AlPd₁₄V in P4/mmm, tetragonal by r2SCAN -> volume 15 Å³/atom
CaCuF4 in I4/mcm by r2SCAN -> nearest neighbours (Cu–F) 1.89 Å, nearest neighbours (Ca–F) 2.35 Å
MnZnTe₂ in P4̄m2, tetragonal by Boltzmann equation in r²SCAN+rVV10 (remark: without scattering by spins) -> ratio of the best direction's lattice thermal conductivity to the worst's at 300 K by the Boltzmann equation in r2SCAN 1.11, lattice thermal conductivity in its worst direction at 300 K by the Boltzmann equation in r2SCAN 9.27 W/(m K), mean lattice thermal conductivity in r2SCAN with dispersion forces at 300 K 9.96 W/(m K)
NiLa in Cmcm, orthorhombic by BEEF-vdW -> energy of formation -0.4 eV/atom; vs expt.: formation enthalpy = -0.257 eV/atom (298 K, high temperature calorimetry)
CaBaTe₂ in R3̄m, rhombohedral by r²SCAN with spin–orbit coupling -> undoped Seebeck coefficient (a, 900 K) -272 μV/K, undoped Seebeck coefficient (c, 900 K) -258 μV/K
ScIrPtZn in Pmmm by r2SCAN -> states at the Fermi level 0.18 per eV per atom
Nb₅HfGe₆Sb₅Te in P4mm, tetragonal by r2SCAN -> mean surface energy of the equilibrium shape 0.59 J/m², share of the equilibrium shape on its main form of face 68 %, flatness of the equilibrium shape 4.54, elongation of the equilibrium shape 1, sphericity of the equilibrium shape 0.65, formation energy of a 5 nm particle -0.276 eV per atom
CsScTe₂O₈ in P3̄m1, trigonal, at the lattice parameters of ScCsSe₂O₈ by HSE06+BSE -> binding energy of the lowest direct exciton 1.809 eV, energy of the lowest bright exciton 3.056 eV, refractive index at 589 nm with excitons 1.829
Ca2YMgTe4 in P2/m by r²SCAN+rVV10 -> elastic constant (C46) 14.3 GPa
ScSb₃Se₄Te₂ in Cm, monoclinic by HSEsol+SOC -> calculated band gap 0.8 eV
HgAgRbS₂ in I4̄m2, tetragonal by PET-OMAD-S (machine-learned potential) -> bulk modulus 29 GPa
CrMg₂N₃ in Cmc2₁, orthorhombic, absolute temperature 300 K by r2SCAN -> lattice thermal conductivity (a) 24 W/(m K), lattice thermal conductivity (b) 27 W/(m K), lattice thermal conductivity (c) 28 W/(m K)
HoAuGe in P63mc by r2SCAN -> absorption of a small sphere in water (400 to 700 nm) 10 μm²/μm³, absorption of a small sphere in water (700 to 1350 nm) 2.0 μm²/μm³
Ba₄N₂HBr in R3̄m, rhombohedral, neutral V_Ba (3-fold site), 32-atom supercell by r²SCAN+D3(BJ)-ATM -> net spin moment of the cell 2 μB, largest spin moment on one atom 0.625 μB
Ga₄NSb₃ in P3m1, trigonal by r²SCAN+D3(BJ) -> density of states within about 0.2 eV of the Fermi level 0.163 states/eV per atom
(101)-oriented Pd₂BaSb₂ surface in I4/mmm, tetragonal, half a plane of Ba termination above Pd by r²SCAN+rVV10 -> tensile surface stress averaged over directions 0.9 N/m